{"compound": "CoIrTi4", "space_group": "P4/mmm", "method": "DFT-r2SCAN", "cell volume [Å³]": 89.16, "number of formula units Z": 1}
{"compound": "Rh2CdMg3", "space_group": "Cmmm", "method": "DFT-PBEsol", "cell volume V [Å³]": 192.9, "number of atoms in the cell": 12, "volume per atom [Å³]": 16.07}
{"compound": "rosiaite (O6PbSb2)", "method": "LAK", "cell volume [Å³]": 134.8, "number of atoms in the cell": 9, "volume per atom [Å³]": 14.98}
{"compound": "Ag3CuI4", "space_group": "P-43m", "method": "GFN1-xTB (tight binding)", "cell volume V [Å³]": 274.2, "number of atoms in the cell": 8, "volume per atom [Å³]": 34.27}
{"compound": "Cs2NbO6Ta", "space_group": "Pmm2", "method": "DFT-PBE", "unit cell volume [Å³]": 186.2, "number of formula units Z": 1}
{"compound": "monoclinic LaO4Ta", "method": "PET-OMat-S (machine-learned potential)", "volume of the unit cell [Å³]": 334.8, "number of atoms in the cell": 24}
{"compound": "AlHf2KO6", "space_group": "P4/mmm", "method": "DFT-r2SCAN", "conventional cell volume (Z = 1) [Å³]": 130.7}
{"compound": "F6PdTc", "space_group": "R-3", "method": "DFT-r2SCAN", "unit cell volume (hexagonal axes, 24 atoms) [Å³]": 321.8}
{"compound": "Ti6InBi", "space_group": "Pm-3", "method": "DFT-r2SCAN", "cell volume [Å³]": 149.6, "number of formula units Z": 1, "volume per atom [Å³]": 18.70}
{"compound": "GaInSSe", "space_group": "R3m", "method": "DFT-r2SCAN", "remark": "doubtful: the cell may not be fully relaxed", "conventional cell volume (hexagonal axes) [Å³]": 266.1, "number of atoms in the cell": 12, "volume per atom [Å³]": 22.17}
{"compound": "IrPd2Zn5", "space_group": "I4/mmm", "method": "DFT-PBEsol", "cell volume V (Z = 2) [Å³]": 217.9}
{"compound": "BaFe2In9", "space_group": "P6/mmm", "method": "DFT-r2SCAN", "unit-cell volume (12 atoms) [Å³]": 293.6}